First-principles data

DFT (r2SCAN) gives orthorhombic IrCo3 (Imm2) a conventional cell volume (8 atoms) of 94.25 Å³. DFT (r2SCAN) predicts that monoclinic KTm(SO4)2 (C2/m) has a unit-cell volume of 376.3 Å³, a number of formula units Z of 2 and a volume per atom of 15.68 Å³. optB88-vdW predicts that Ti2Ru3PtAl2 (P4/mmm) has a volume of the unit cell (Z = 1) of 115.7 Å³. DFT (r2SCAN) gives orthorhombic Ta3B4 (Immm) a volume of the conventional unit cell of 144.5 Å³ and a number of atoms in the cell of 14. r²SCAN+D3(BJ)-ATM gives Ta2Mo3N5 (P-6m2) a unit cell volume (10 atoms) of 103.2 Å³ and a volume per atom of 10.32 Å³. DFT (LDA) predicts that trigonal CdHgSeTe (P3m1) has a cell volume of 122.3 Å³ and a number of formula units Z of 1. DFT (PBEsol) predicts that vacancy-ordered double perovskite cesium hexachlorostannate has a volume of the conventional unit cell of 1107 Å³ and a number of formula units Z of 4. DFT (PBEsol) gives rhombohedral YAl3O6 (R3) a unit cell volume (hexagonal axes, Z = 3) of 288.2 Å³. DFT (PBEsol) gives Co4GaAl2Sn (Pmmm) a unit cell volume (Z = 1) of 98.02 Å³. MACE-MPA-0 (machine-learned potential) predicts that monoclinic HgAlSeBr (Cm) (remark: doubtful) has a volume of the conventional unit cell of 278.2 Å³, a number of formula units Z of 2 and a volume per atom of 34.77 Å³. DFT (r2SCAN) gives rhombohedral HfNb3S6 (R-3) a cell volume V (hexagonal axes) of 1283 Å³, a number of formula units Z of 6 and a volume per atom of 21.38 Å³. DFT (PBEsol) gives WSbO4 (I41/a) a conventional cell volume of 304.3 Å³ and a number of atoms in the cell of 24. r²SCANh predicts that rhombohedral NaLa3CdO6 (R-3c) has a unit cell volume (hexagonal axes, Z = 6) of 980.1 Å³ and a volume per atom of 14.85 Å³. DFT (PBE) predicts that Li2Na3Ag3Se4 (Cm) has a unit-cell volume of 580.6 Å³ and a number of formula units Z of 2. DFT (LDA) gives hexagonal SrZn2Ga3 (P6/mmm) a volume of the conventional unit cell of 110.8 Å³ and a number of atoms in the cell of 6. r²SCAN+rVV10 predicts that monoclinic Li2PbThTe4 (P2/m) has a cell volume (8 atoms) of 244.2 Å³. r²SCAN+rVV10 predicts that rhombohedral Gd2GeAt2 (R-3m) has a conventional cell volume (hexagonal axes) of 519.0 Å³ and a number of atoms in the cell of 15. PET-OMat-S (machine-learned potential) gives WAu (Pm-3m) a cell volume V (Z = 1) of 33.69 Å³. DFT (PBEsol) gives antifluorite lithium sulfide (Fm-3m) a unit cell volume (12 atoms) of 180.8 Å³. DFT (r2SCAN) predicts that Ta4Nb4CoRu (Cmmm) has a unit cell volume (Z = 2) of 336.2 Å³. hybrid DFT (HSE06) gives monoclinic barium orthovanadate (C2/m) a cell volume of 413.8 Å³ and a number of formula units Z of 2. DFT (PBEsol) predicts that monoclinic Tl2Ti2O7 (C2/m) has a unit cell volume of 320.3 Å³ and a number of formula units Z of 2. DFT (r2SCAN) predicts that Ba2SiH6 (P3m1) has a volume of the conventional unit cell of 146.2 Å³ and a number of formula units Z of 1. SOGGA gives tetragonal Ti2Ru2CoCuAl2 (I-4) a conventional cell volume of 419.0 Å³, a number of formula units Z of 4 and a volume per atom of 13.09 Å³. DFT (r2SCAN) predicts that orthorhombic BaIn2 (Imma) has a unit cell volume (12 atoms) of 391.2 Å³ and a volume per atom of 32.60 Å³. r²SCAN+rVV10 gives KTi8Nb4TlPb2Sn3 (C2/m) a cell volume V of 1575 Å³ and a number of formula units Z of 4. MACE-MPA-0+D3(BJ) (machine-learned potential) predicts that CdInAlO4 (R3m) has a volume of the unit cell (hexagonal axes, 21 atoms) of 261.1 Å³. EAM (force field) predicts that B2 cobalt aluminide has a unit cell volume of 21.88 Å³ and a number of atoms in the cell of 2. r²SCAN+D4 gives monoclinic LuBiO2Cl2 (P21/m) a cell volume (Z = 2) of 218.0 Å³. DFT (r2SCAN) predicts that hexagonal Sc2Ni3Si (P63/mmc) has a volume of the unit cell of 163.4 Å³, a number of formula units Z of 2 and a volume per atom of 13.62 Å³. DFT (PBEsol) gives cubic perovskite lead titanate a conventional cell volume of 60.15 Å³, a number of formula units Z of 1 and a volume per atom of 12.03 Å³. DFT (r2SCAN) gives Mg26FeO27 (Fm-3m) a volume of the conventional unit cell (216 atoms) of 2002 Å³.